First-principles data

compound	space group	functional	result
lithium dihydrogen phosphite (LiH2PO3)	Pna21, No. 33	DFT (r2SCAN)	m*_DOS (electrons) 10 mₑ; effective conduction band density of states (300 K) 8.2e+20 cm⁻³; energy separation to the next conduction band 0.00 eV; effective mass of a hole (m*h) 11 mₑ; hole density-of-states effective mass 17 mₑ; valence-band effective DOS at room temperature 1.7e+21 cm⁻³
SrInAs	Pnma, No. 62	HSE06 + spin-orbit coupling	S_undoped(300 K) -6 uV/K; S_undoped(600 K) -3 uV/K; S_undoped(900 K) 0 uV/K
CaBi4Si3O13	P63, No. 173	DFT (r2SCAN)	computed minimum direct band gap 4.13 eV; computed energy gap including spin-orbit interaction 3.28 eV
Li6CoCl8 Suzuki phase	-	r²SCAN+U	principal EFG component Vzz at the Li site 0.00 ×10²¹ V/m²; principal EFG component Vzz at the Co site 8.73 ×10²¹ V/m²; electric field gradient asymmetry η at the cobalt nucleus 0.00; size of the Co NMR quadrupolar coupling CQ 88.7 MHz; position of the highest-frequency peak in the cobalt NQR spectrum 19.0 MHz
RbCuPaTe3	Cmcm, No. 63	r²SCAN+rVV10	convex hull distance ΔE_hull 0.0 meV per atom; cohesive energy Ec 4.20 eV per atom; density 6.34 g/cm³; DFT+SOC formation energy -0.973 eV per atom
SrZr4N6	Cmcm, No. 63	DFT (r2SCAN)	avg. Bader vol. (Sr) 15.7 Å3; avg. Bader vol. (Zr) 11.0 Å3; avg. Bader vol. (N) 14.6 Å3
Ag2In2Te3S	C2, No. 5	r²SCAN+rVV10	mean atoms-in-molecules (AIM) charge on Ag 0.23 e; mean atoms-in-molecules (AIM) charge on In 0.95 e; mean atoms-in-molecules (AIM) charge on Te -0.49 e; mean atoms-in-molecules (AIM) charge on S -0.88 e
Y4Mg3Ni2	P2/m, No. 10	DFT (r2SCAN)	unscreened free-electron (Drude) plasma energy 2.96 eV; minimum Drude plasma frequency over polarization directions 2.05 eV; lowest plasmon energy 12.20 eV; plasmonic FOM (−Re ε/Im ε) at 633 nm 0.30; total solar absorptance of an opaque surface 40 %; T_vis of a 10 nm film 32 %